First-principles data

compound & symmetry & method & spin polarization of the current [%] \\
\hline
Li2USe3 (lithium uranium selenide) & C2/m & r2SCAN & 100 \\
Pu3K3SbSe8 & R-3m & r²SCAN+rVV10 & 100 \\
Ba3Zn2NpO9 (barium zinc neptunium oxide) & P-3m1 & r2SCAN & -100 \\
K3Pu3SnS8 (potassium plutonium tin sulfide) & R-3m & r²SCAN+rVV10 & -50 \\